| Compound | Symmetry | Theory | Result |
|---|---|---|---|
| Mg2Al3CrS8 | R-3m, no. 166 | r2SCAN meta-GGA | unit cell volume (hexagonal axes, Z = 3) 791.3 Å³ |
| Ni2In-type rubidium sulphide | P63/mmc, no. 194 | SevenNet-l3i5 (machine-learned potential) | unit cell volume (Z = 2) 206.4 Å³ |